DFT results

Formula  Space group  Theory  Magnetization M [μB/atom]
rhombohedral tin (Sn)  R-3, #148  DFT (r2SCAN)  0.0
tetragonal Cu2SrSiS4  I-42m, #121  r2SCAN+rVV10  0.0
Sr2IrPb6  Fm-3m  DFT (r2SCAN)  0.0
triclinic TcAu2Cl6  P-1, #2  r2SCAN+rVV10  0.0
trigonal Sn3CuCo5Zr3  P3m1, #156  DFT (r2SCAN)  0.0
rhombohedral Ar4CsKTe  R3m, #160  DFT (r2SCAN)  0.0
monoclinic SnNi4Mn4As3  Pm, #6  DFT (r2SCAN)  1.3
monoclinic SnTiO4  P2/c, #13  DFT (PBEsol)  0.0